First-principles data

We ran r2SCAN + spin-orbit coupling on C₆H₁₀O₅ [P2₁] and found that its r²SCAN energy gap with spin-orbit interaction is 5.08 eV.

We ran r2SCAN + spin-orbit coupling on C₁₀H₁₇N₃PbS₂ [P1̄] and found that its r²SCAN energy gap with spin-orbit interaction is 2.18 eV.